First-principles data

According to optB88-vdW, orthorhombic AlCuNi (Imma) (under 4.5 GPa pressure) has a density of states within about 0.2 eV of the Fermi energy of 0.490 states/eV per atom. According to PBEsol, tetragonal Ni2RuW (I4/mmm) has a density of states within about 0.2 eV of the Fermi energy of 1.085 states/eV per atom, an avg. Fermi velocity v_F of 2.475 10⁵ m/s, a Voigt–Reuss–Hill shear modulus of 124.7 GPa, an E_VRH of 327.4 GPa, an elastic modulus C11 of 408.2 GPa and an elastic modulus C12 of 273.3 GPa.